Task: estimate the r²SCAN+rVV10 result for BaTe₂(101) on a ZnGa₂Se₄(100) substrate.
Answer: work of separation 0.612 J m⁻², minimum atom–atom distance between film and substrate 2.59 angstrom and interfacial dipole energy -1.22 eV

Q: What does r²SCAN+rVV10 give for HfTe₃(001) on a ZnSb(001) substrate (remark: this method failed a lab check: work of separation)?
A: The work of separation is 0.377 J m⁻².

Task: estimate the r²SCAN+rVV10 result for MnIr(110) on a GdNbO₄(010) substrate (remark: this method failed a lab check: work of separation).
Answer: work of separation 1.56 J m⁻²

Task: estimate the r²SCAN+rVV10 result for K₂SiF₆(111) on an In₆WO₁₂(0001) substrate.
Answer: work of separation 0.31 J m⁻², minimum atom–atom distance between film and substrate 2.71 angstrom and interfacial dipole energy -0.81 eV

Task: estimate the r²SCAN+rVV10 result for Fm-3m ScN(100) on C2/c BiVO4(010).
Answer: work of separation 1.28 J m⁻², minimum atom–atom distance between film and substrate 2.05 angstrom and interfacial dipole energy -1.42 eV

Q: What does r²SCAN+rVV10 give for Ir(111) on a rhombohedral MoS₂(0001) substrate (remark: this method failed a lab check: work of separation)?
A: The work of separation is 1.36 J m⁻².

Task: estimate the r²SCAN+rVV10 result for TaTe₄(100) on an AlAs(110) substrate (remark: this method failed a lab check: work of separation).
Answer: work of separation 0.44 J m⁻²

Q: What does r²SCAN+rVV10 give for Na(110) on a TiRu(110) substrate?
A: The work of separation is 1.42 J m⁻², the minimum atom–atom distance between film and substrate is 3.07 angstrom and the contact potential difference Φ(Na) − Φ(TiRu) is -1.79 eV.

Task: estimate the r²SCAN+rVV10 result for CuAlSe₂(110) on a LaGaO₃(100) substrate.
Answer: work of separation 1.48 J m⁻², minimum atom–atom distance between film and substrate 1.77 angstrom and interfacial dipole energy 1.53 eV

Task: estimate the r²SCAN+rVV10 result for TaVO₅(010) on a Ge(111) substrate.
Answer: work of separation 1.11 J m⁻², minimum atom–atom distance between film and substrate 1.84 angstrom and interfacial dipole energy 1.06 eV

Q: What does r²SCAN+rVV10 give for P63/mmc VP(10-10) on P4/nmm Ba2OTe(001) (remark: this method failed a lab check: work of separation)?
A: The work of separation is 0.431 J m⁻².

Q: What does r²SCAN+rVV10 give for WSe₂(0001) on a HgF₂(111) substrate?
A: The work of separation is 0.440 J m⁻², the minimum atom–atom distance between film and substrate is 2.87 angstrom and the interfacial dipole energy is -1.37 eV.